SnPb2SSe2 (P-3m1, trigonal) / TM / unit cell volume (Z = 1) 162.9 Å³
Cu3SiS4 (Pmn2_1, orthorhombic) / HSE / unit cell volume 285.8 Å³ / number of atoms in the cell 16 / volume per atom 17.86 Å³
KBaP (F-43m, cubic) / SCAN+rVV10 / unit cell volume (12 atoms) 437.7 Å³
CuAl2Sn2P5 (P2_12_12, orthorhombic) / r2SCAN+rVV10 / unit cell volume 1724 Å³ / number of atoms in the cell 80
PbZnSSe (P3m1, trigonal) / LDA / unit cell volume (4 atoms) 109.5 Å³ / volume per atom 27.38 Å³
C2HgN2 (I-42d, tetragonal) / PET-OMat-S+D3(BJ) (machine-learned potential) (remark: doubtful: it relaxed to a cell whose proportions differ from the given one's by over 8%) / unit cell volume 851.3 Å³ / number of formula units Z 8 / volume per atom 21.28 Å³
IrO2 (P4_2/mnm, tetragonal) / r²SCAN / unit cell volume (Z = 2) 63.66 Å³
BaMgO2 (P3_121, trigonal) / optPBE-vdW / unit cell volume (Z = 3) 208.2 Å³
AgAu2Cu5 (Cmmm, orthorhombic) / HSE / unit cell volume 226.3 Å³ / number of atoms in the cell 16 / volume per atom 14.15 Å³
NbSe2I2 (P-1, triclinic) / r2SCAN+rVV10 / unit cell volume (Z = 2) 303.2 Å³
PbVO2(SeO3)F (Pbca, orthorhombic) / vdW-DF2 / unit cell volume 1127 Å³ / number of atoms in the cell 72 / volume per atom 15.65 Å³
Sc4SbS4 (I4/m, tetragonal) / SCAN / unit cell volume 382.1 Å³ / number of formula units Z 2
Mg2SnGeN4 (Pc, monoclinic) / PET-MAD-S 1.6 (machine-learned potential) / unit cell volume 205.7 Å³ / number of formula units Z 2
In4SbN3 (P-43m, cubic) / r²SCAN / unit cell volume 157.2 Å³ / number of atoms in the cell 8
BiTaO4 (I4_1/a, tetragonal) / HISS+SOC / unit cell volume (24 atoms) 315.6 Å³ / volume per atom 13.15 Å³
Ag2Au (Immm, orthorhombic) / GGA-PBEsol / unit cell volume (6 atoms) 100.3 Å³ / volume per atom 16.72 Å³
RbV2O5 (P1) / r2SCAN+U / unit cell volume (24 atoms) 415.0 Å³
ordered ZnSe0.875S0.125 (F-43m, cubic) / HSE / unit cell volume (64 atoms) 1455 Å³
Ni2RhAl5 (Imm2, orthorhombic) / BEEF-vdW / unit cell volume 216.8 Å³ / number of formula units Z 2 / volume per atom 13.55 Å³
KTiO3 (P4mm, tetragonal) / PW91 / unit cell volume (Z = 1) 77.41 Å³ / volume per atom 15.48 Å³
InSc2N3 (I-4m2) / LDA / unit cell volume (Z = 2) 171.4 Å³
Ga3NAs2 (P3m1, trigonal) / CAM-B3LYP / unit cell volume 224.8 Å³ / number of formula units Z 2
SnTe2 (Pa-3, cubic) / GGA-PBEsol / unit cell volume (12 atoms) 414.4 Å³ / volume per atom 34.53 Å³
NdYSc2O6 (Pmc21) / r²SCAN / unit cell volume (Z = 2) 252.2 Å³